Simulation summary

Compound	Space group	Functional	Density of states at the Fermi level [per eV per atom]
BaPt2P2	I4/mmm	DFT (r2SCAN)	0.48
NiRh4In5	P4/mmm	DFT (r2SCAN)	0.38
Ag8AuIn2	C2/m	DFT (r2SCAN)	0.26
HfRh5As	P4/mmm	DFT (r2SCAN)	0.64
NbVRh2	P4/mmm	DFT (r2SCAN)	0.76
Mg8Au2Al	Imm2	DFT (r2SCAN)	0.29
ZrTaGa	Fmmm	DFT (r2SCAN)	0.42
Gd6Co2Al	Immm	DFT (r2SCAN)	0.58
Ni3MoTe4	P-43m	DFT (r2SCAN)	0.67
Sr2CoFeO6	I4/mmm	r²SCAN+U	0.12
CaLa2Zn4Si4	Immm	DFT (r2SCAN)	0.42
Hf2Ru5GeB2	P4/mbm	DFT (r2SCAN)	0.35